First-principles data

Formula & Symmetry & Functional & Result \\
\hline
S3SeSr4 & Cmmm, no. 65 & HISS+SOC & unit-cell volume 450.0 Å³; number of formula units Z 2 \\
Ag2In2O3S & Pm, no. 6 & r²SCAN & cell volume V 127.2 Å³; number of formula units Z 1; volume per atom 15.90 Å³ \\
CoLi2O7P2 & C2/c, no. 15 & r2SCAN+U & unit-cell volume (Z = 4) 599.0 Å³; volume per atom 12.48 Å³ \\
LiPaRh2 & Fm-3m, no. 225 & r²SCAN & cell volume (Z = 4) 272.2 Å³; volume per atom 17.01 Å³ \\
CrF24V5 & P-1, no. 2 & r2SCAN+rVV10 & unit-cell volume (Z = 1) 358.2 Å³ \\
Nb2SiSn2Zr3 & Cmcm, no. 63 & r²SCAN & volume of the unit cell (32 atoms) 646.4 Å³ \\
AsBa2In2P3Sr & Cm, no. 8 & GGA-PBEsol & unit cell volume 496.7 Å³; number of atoms in the cell 18 \\
AgI6LiPb2 & R3, no. 146 & r²SCAN & unit-cell volume (hexagonal axes) 1147 Å³; number of atoms in the cell 30; volume per atom 38.23 Å³ \\
Cu5NiSn2 & Pmm2, no. 25 & LDA & unit cell volume 105.8 Å³; number of formula units Z 1 \\
GaPSe3Te & P1, no. 1 & PET-MAD-S 1.6 (machine-learned potential) & cell volume (6 atoms) 171.3 Å³ \\
Bi4O11Ta2 & P-1, no. 2 & r²SCAN & cell volume 495.0 Å³; number of atoms in the cell 34 \\
HfSi8Ta2Ti & P2, no. 3 & r²SCAN & unit cell volume (12 atoms) 176.4 Å³ \\
scheelite-type AsGdO4 & - & r²SCAN & unit cell volume 289.5 Å³; number of atoms in the cell 24 \\
half-Heusler LiAlSn & F-43m & r²SCAN & cell volume 263.5 Å³; number of formula units Z 4 \\
NbRh & P4/mmm, no. 123 & PET-OMat-S (machine-learned potential) & unit cell volume (Z = 1) 32.02 Å³; volume per atom 16.01 Å³ \\
Tl2PdO2 & Immm & MACE-MPA-0 (machine-learned potential) & volume of the conventional unit cell (10 atoms) 180.3 Å³ \\
Mo3Pt5 & Cmmm, no. 65 & HSE06 & volume of the conventional unit cell 240.4 Å³; number of atoms in the cell 16 \\
Ag2CrO4 & Pnma, no. 62 & r2SCAN+U & conventional cell volume (28 atoms) 383.6 Å³ \\
BaGa3Zn & I-4m2, no. 119 & r2SCAN+rVV10 & unit-cell volume (Z = 2) 216.6 Å³ \\
Ba2GeZn & Fm-3m, no. 225 & SevenNet-0 (machine-learned potential) & conventional cell volume (Z = 4) 541.4 Å³ \\
C2H7N3O2 & P-1, no. 2 & r2SCAN+D4 & cell volume 215.1 Å³; number of atoms in the cell 28; volume per atom 7.681 Å³ \\
ZrTi2MoGe8 & C222 & vdW-DF3-opt1 & conventional cell volume 385.4 Å³; number of atoms in the cell 24 \\
InSc2Te2Y & P4mm, no. 99 & r²SCAN & volume of the unit cell (Z = 1) 159.1 Å³ \\
AuNi3S & Pm-3m, no. 221 & r2SCAN+rVV10 & unit cell volume (5 atoms) 68.37 Å³ \\